First-principles data

According to r2SCAN+rVV10 shifted to the HSE06 gap, C12H9NO3 (#2) has a theoretical absorption onset energy minus bandgap of 0.05 eV, a direct-transition absorption onset at α = 10 × 10⁴ cm⁻¹ of 3.77 eV, a direct absorption coefficient at 589 nm of 0.00 per μm and a photovoltaic efficiency limit of a 0.5 μm film from direct optical transitions of 11.0 %.

According to r2SCAN+U shifted to the HSE06 gap, MgFeV(P2O7)2 (#1) has a theoretical absorption onset energy minus bandgap of 0.05 eV, a direct-transition absorption onset at α = 10 × 10⁴ cm⁻¹ of 4.68 eV, a direct absorption coefficient at 589 nm of 0.00 per μm and a photovoltaic efficiency limit of a 0.5 μm film from direct optical transitions of 9.4 %.

At the r2SCAN level, scrutinyite (PbO2) shows a mean αL (1000 K) of 9.0 ppm/°C and a mean αL (1300 K) of 9.3 ppm/°C.

According to r2SCAN, NaAgMgF4 (Imma) has a theoretical minimum direct energy gap of 2.66 eV.

According to r2SCAN, Zr2Pt4AlSi3 (#115) has a real part ε1 of the complex permittivity for 633 nm light of 6.9 and an imaginary permittivity ε″ at 633 nm of 21.

According to r2SCAN, RbMgInO3 (Cmcm) has a ΔHf of -2.1 eV/atom.

According to r2SCAN, Pt2RhAl (#69) has a color coordinate L* of 82, an a* of 0.00, a color parameter b* of -2 and a C* of 2.

At the r2SCAN+rVV10 with HSE06 band edges level, a missing Te atom (v_Te) in Ag2CdSnTe2Se2 (#42) (under the most favorable growth conditions for the defect) (remark: further charges may be stable) shows a defect formation energy ΔHD,q (q = 0, EF = EV) of 1.43 eV.

At the r2SCAN level, the Cd-S pair (Cd_In–S_P) in ZB InP shows a binding energy of the complex for (Cd_In–S_P)^× from Cd_In′ + S_P^• (isolated defects minus complex) of 0.51 eV.

At the r2SCAN+rVV10 shifted to the HSE06 gap level, C7H11N3O2S (#2) shows a direct-transition absorption onset at α = 1 × 10⁴ cm⁻¹ of 3.39 eV, a theoretical absorption onset energy minus bandgap of 0.15 eV, a direct-transition absorption onset at α = 10 × 10⁴ cm⁻¹ of 3.45 eV, a direct absorption coefficient at 589 nm of 0.00 per μm and a photovoltaic efficiency limit of a 0.5 μm film from direct optical transitions of 1.8 %.

At the HSE06 level, IrSn3S (#15) shows a theoretical minimum direct energy gap of 0.48 eV, a theoretical SOC-corrected band gap of 0.52 eV and a theoretical minimum direct band gap with spin-orbit coupling of 0.57 eV.

According to r2SCAN, Sr3Ce3NpN8 (R-3m) has a Vzz(Sr) of -8.77 ×10²¹ V/m², a ηQ(Sr) of 0.40, a Sr quadrupolar coupling magnitude of 64.7 MHz and a highest-frequency Sr NQR line of 10.6 MHz.

At the r2SCAN level, ScCuAuGa (#216) shows a cell volume per atom of 16 Å3/atom.

At the r2SCANh, of the electrons alone, at long wavelengths level, LaBiO3 (#161) shows a birefringence δ of 0.043 and an optical index n of 2.182.

According to r2SCAN, NaSn2F5 (P42/nbc) has an energy offset between the first and second valence bands of 0.00 eV.

At the r2SCAN level, Au7In2Ge2 (#12) shows a bulk resistivity times mean free path along the axis where the product is largest of 20.4 ×10⁻¹⁶ Ω m².